Simulation summary

compound, symmetry, case, theory, result, lab value
MnGaTeO6, C2/c, at 300 K, r²SCAN+U, κ_lat (a axis) 10 W m-1 K-1; b-direction phonon thermal conductivity k_ph 7.9 W m-1 K-1; phonon thermal conductivity parallel to c 6.3 W m-1 K-1, -
Sc3RuIr2Al3, P-62m, -2.4% uniaxial strain along [0001], MACE-MPA-0 (machine-learned potential), average volume per atom 16 A^3/atom, -
"WSi2 on Si(001), with segregated Hf", -, -, r2SCAN, interfacial energy σ 1.47 J/m^2, -
NbGa2, Cmmm, -, r2SCAN, mass per unit volume 7.98 g/cm³; energy relative to competing phases 45 meV per atom; cohesive energy 4.36 eV/atom; N(E_F) 0.34 per eV per atom, -
Y2Os2Ge2B, C2/m, -, r2SCAN, germanium 4p occupation number per atom 2.9; DOS-weighted average of E − E_F over occupied Ge 4p states -3.62 eV; boron 2p occupation number per atom 2.4; DOS-weighted average of E − E_F over occupied B 2p states -3.38 eV, -
LiPdAlF6, P-31c, -, r2SCAN, first moment of the normalized lithium partial phonon density of states 382 cm^-1; first moment of the normalized palladium partial phonon density of states 161 cm^-1; first moment of the normalized aluminum partial phonon density of states 457 cm^-1; first moment of the normalized fluorine partial phonon density of states 327 cm^-1, -
Ag7SeS2F2, Imm2, -, r2SCAN, interband ε_2 at 0.5 eV 13; interband ε_2 at 0.75 eV 8.5; interband ε_2 at 1 eV 3.6; interband ε_2 at 1.25 eV 1.8; interband ε_2 at 1.5 eV 2.1; interband ε_2 at 2 eV 2.1, -
C7H5BrO3, P-1, -, r²SCAN+rVV10 shifted to the HSE06 gap, "E_onset (direct absorption, α = 1/μm) 3.67 eV; calculated absorption threshold measured from the band-gap energy 0.06 eV; E_onset (direct absorption, α = 10/μm) 3.82 eV; α_dir(589 nm) 0.00 per μm; ideal solar conversion efficiency of a 0.5 micron thick PV cell without phonon-assisted absorption 0.6 %", -
beta-Al2TiO5, Cmcm, electrons, HSE06+SOC, Seebeck coefficient S at T = 900 K and doping concentration 1e+18 cm⁻³ -807 μV K⁻¹; Seebeck coefficient S at T = 900 K and doping concentration 1e+19 cm⁻³ -609 μV K⁻¹; Seebeck coefficient S at T = 900 K and doping concentration 1e+20 cm⁻³ -412 μV K⁻¹; Seebeck coefficient S at T = 900 K and doping concentration 1e+21 cm⁻³ -227 μV K⁻¹, -
Ta8Au, I4/mmm, -, r2SCAN, DOS(E_F) (with SOC) 0.69 per eV per atom, -
Li6NbTe4I3, R3, -, r2SCAN, calculated E_g^dir 1.98 eV, -
trimagnesium dinitride (Mg3N2), R-3c, -, r2SCAN, min. optical phonon freq. at Γ (imag. as negative) 231.1 cm^-1; directionally averaged lattice thermal conductivity κ_L at 300 K 17.02 W m-1 K-1; basal-plane (⊥ c) lattice thermal conductivity at T = 300 K 16.57 W m-1 K-1; phonon thermal conductivity along the c-axis at 300 K 17.93 W m-1 K-1; average κ_L at 300 K (isotopically pure) 17.84 W m-1 K-1, -
cobalt monosilicide (CoSi), P21/c, "(010) surface, no spin", r2SCAN, WF 4.7 eV, CoSi (P213): work function 4.87 eV (polycrystal)
iodine(III) chloride (ICl3), P21/c, "H_i center, in equilibrium with the phases into which the crystal would decompose", r²SCAN+rVV10 with HSE06 band edges, E_form at the VBM (q = +1) -0.29 eV; E_form at the VBM (q = 0) 1.03 eV; E_form at the VBM (q = -1) 3.02 eV, -
TiTa4Fe6Sb5, P1, -, r2SCAN, net spin moment 0.0 μB per atom, -
Cu2ZnBr4, I-42m, -, r2SCAN, formation energy -0.7 eV/atom, -